Calculated properties

crystal, symmetry, functional, result
SnGe6Pb, P3m1, DFT (r2SCAN), cell volume 212.4 Å³; number of atoms in the cell 8
rhombohedral Mg5Pb, R32, MACE-MPA-0 (machine-learned potential), cell volume (hexagonal axes) 431.6 Å³; number of atoms in the cell 18; volume per atom 23.98 Å³